| Compound | Space group | Functional | Ratio of absorption cross-section to particle volume for a small sphere suspended in water at wavelengths of 400 to 700 nm [μm²/μm³] | Ratio of absorption cross-section to particle volume for a small sphere suspended in water at wavelengths of 700 to 1350 nm [μm²/μm³] |
|---|---|---|---|---|
| YCdIn | P6$_{3}$mc | r2SCAN meta-GGA | 14 | 3.1 |
| Ba$_{2}$Pd$_{3}$ZnGa$_{4}$ | P$\bar{4}$m2 | r2SCAN meta-GGA | 28 | 4.9 |
| Sr$_{2}$PtCu | R3m | r2SCAN+rVV10 | 30 | 11 |
| Pd$_{2}$PtB | Imm2 | r2SCAN meta-GGA | 19 | 4.3 |
| Hf$_{2}$Ni$_{2}$Cu$_{3}$ | C2/m | r2SCAN meta-GGA | 16 | 4.9 |
| YPd$_{6}$Au$_{2}$ | P4$_{2}$/mnm | r2SCAN meta-GGA | 17 | 6.0 |
| VMoAl | Cmcm | r2SCAN meta-GGA | 10 | 3.9 |
| LaY$_{2}$Cu$_{6}$ | P6/mmm | r2SCAN meta-GGA | 27 | 3.1 |
| SrZnP$_{2}$ | Pnma | r2SCAN meta-GGA | 4.9 | 2.9 |
| Y2Co3Si | R-3m | r2SCAN meta-GGA | 16 | 4.5 |
| VCo$_{2}$B$_{4}$ | Immm | r2SCAN meta-GGA | 14 | 4.5 |
| La$_{2}$Co$_{3}$ | P$\bar{3}$m1 | r2SCAN+rVV10 | 14 | 4.9 |